Calculated properties

Q: What does DFT (PBEsol) give for CuIn in Pm-3m?
A: The unit cell volume is 33.37 Å³ and the number of atoms in the cell is 2.

Task: estimate the hybrid DFT (HSE06) result for Sr2Pd3CuBi4 in P-4m2, No. 115.
Answer: unit cell volume 253.4 Å³, number of atoms in the cell 10 and volume per atom 25.34 Å³

Task: estimate the PET-OMat-S (machine-learned potential) result for La3LuO6 in P3m1.
Answer: unit cell volume 156.3 Å³, number of formula units Z 1 and volume per atom 15.63 Å³

Task: estimate the MACE-MPA-0 (machine-learned potential) result for Ga2AsSb in R3m, No. 160.
Answer: unit cell volume (hexagonal axes) 642.2 Å³, number of formula units Z 6 and volume per atom 26.76 Å³

Task: estimate the DFT (r2SCAN) result for RuSnPb in Ima2, No. 46.
Answer: unit-cell volume 248.2 Å³ and number of atoms in the cell 12

Task: estimate the PET-OMat-S (machine-learned potential) result for Ga5AlP5Sb in P3m1, No. 156.
Answer: unit cell volume 266.7 Å³ and number of formula units Z 1

Q: What does DFT (PBEsol) give for WAlSe4 in C2/m, No. 12?
A: The unit cell volume (24 atoms) is 497.9 Å³.

Q: What does vdW-DF give for ScBN2 in P-6m2, No. 187?
A: The volume of the unit cell (4 atoms) is 46.78 Å³ and the volume per atom is 11.70 Å³.

Q: What does DFT (r2SCAN) give for PdO in Fm-3m, No. 225?
A: The unit-cell volume (Z = 4) is 90.62 Å³.

Task: estimate the PET-MAD-S 1.6 (machine-learned potential) result for PdAuCuSn4 in P2/m, No. 10.
Answer: cell volume V 304.6 Å³ and number of atoms in the cell 14

Task: estimate the DFT (r2SCAN) result for Ba2AmZrO6 in P4/mmm.
Answer: unit cell volume 159.3 Å³ and number of formula units Z 1

Q: What does r²SCAN+rVV10 give for rocksaline MgWN2?
A: The cell volume V is 76.96 Å³ and the number of formula units Z is 2.